N12-SX gives MgBeZn2Se4 (#121) a theoretical minimum direct band gap of 3.275 eV. r²SCAN predicts that Mn2Pt4Cu3 (#12) has a Bader partial charge averaged over Mn sites of 1.02 e, a Bader partial charge averaged over Pt sites of -0.67 e and a Bader partial charge averaged over Cu sites of 0.22 e.